Calculated properties

- MgHgSe2 (I-42d): DFT (PBEsol) frequency of the lowest Γ-point optical mode (negative values denote imaginary frequencies) 28.06 cm⁻¹
- ordered Hf0.25Ti0.75O2 (P-1, no. 2): r2SCAN meta-GGA volume 10.2 A^3/atom
- TlNpH2Br8 (P-1, no. 2): r2SCAN+rVV10 ΔE_f -0.90 eV/atom
- YAuOSe (P4/nmm): r2SCAN meta-GGA Y 4d orbital occupancy per atom 1.3, occupied Y 4d band center relative to the valence band maximum -3.66 eV, Au 5d orbital occupancy per atom 9.7, occupied Au 5d band center relative to the valence band maximum -3.43 eV, O 2p orbital occupancy per atom 4.9, occupied O 2p band center relative to the valence band maximum -3.47 eV